First-principles data

| Formula | Symmetry | Case | Functional | Surface energy [J/m^2] |
|---|---|---|---|---|
| (103) tetragonal SmPd2Ge2 surface | I4/mmm | Pd termination above Ge | DFT-r2SCAN | 1.1 |
| (010) triclinic Pr3Re2O9 surface | P-1 | - | DFT-r2SCAN | 1.1 |